formula & symmetry & functional & magnetic moment per formula unit [μB] \\
\hline
Fe-Pt-Pd-Mn compound FePtPdMn & I-4m2 & PBEsol & 0.47 \\
Lu(OH)₃ (lutetium trihydroxide) & R3c & r2SCAN+D4 & 0.00 \\
Cu₂ZnMnAs₂O₈ & P1 & r2SCAN+U & 0.00 \\
KC2 & P63/mmc & r2SCAN+rVV10 & 0.00 \\